| Compound | Space group | Case | Theory | E$_{vac}$ − E$_F$ [eV] |
|---|---|---|---|---|
| Cu$_5$Zn$_6$(001) surface | Immm | 11.3 Å thick | HSE06 | 4.48 |
| Fe4RhAl2 | R-3m | (10-17) surface | r2SCAN | 4.73 |
| TbMo$_6$S$_8$(01-12) surface | R-3 | outermost layer S, subsurface half a layer of S and Mo | r2SCAN | 5.15 |
| ScHf3 | P63/mmc | (11-20) surface | r2SCAN | 3.40 |
| Ca$_5$P$_3$(131) surface | C2/m | - | r2SCAN | 2.39 |
| CaZnGa3 | I-4m2 | (100) surface, 4.2 Å film | HSE06 | 3.74 |
| SrNi$_4$In$_2$(101) surface | I4/mcm | 5.5 Å thick | r²SCAN+rVV10 | 3.42 |
| Mg4IrPdSi2 | P-6m2 | (10-10) surface, ending in 2 Si over Mg2Ir | r2SCAN | 4.49 |